Within r²SCAN, TaTiNb22 in C2/m, no. 12 is found to have an average nearest-neighbor distance around Ti (CN = 8) of 2.872 Å and an average nearest-neighbor distance around Ta (CN = 8) of 2.865 Å.